Calculated properties

* monoclinic NiMnV4O12 in C2, monoclinic: Boltzmann equation in r2SCAN+U off-diagonal share of the phonon thermal conductivity at 300 K in an r2SCAN+U BTE calculation 19.00 %, mean relative phonon linewidth at 300 K (BTE, r2SCAN+U) 3.20 %